Formula & Symmetry & Theory & Result \\
\hline
triclinic Sc2W2BC2 & P1, triclinic & HSE03 & volume of the unit cell (Z = 2) 185.8 Å³; volume per atom 13.27 Å³ \\
tetragonal Nb2SiN & P4/mmm, tetragonal & PBE & volume of the unit cell (4 atoms) 56.04 Å³ \\
trigonal ScInAlN3 & P3m1, trigonal & SevenNet-0 (machine-learned potential) & volume of the unit cell (6 atoms) 66.49 Å³ \\
orthorhombic YPdAs & Pnma, orthorhombic & MS0 & volume of the unit cell 226.8 Å³; number of atoms in the cell 12 \\